Simulation summary

At the r²SCAN with HSE06 band edges level, Be on B's site in Tl3BS3 [P21/m] (in the growth that favours it most) (remark: further charges may be stable) shows a formation energy with the Fermi level at midgap of 0.36 eV.